With r2SCAN meta-GGA, we obtain for CuRu2O6 [P42/mnm] a Ru–O nearest-neighbor distance of 1.93 Å and a Cu–O nearest-neighbor distance of 2.01 Å.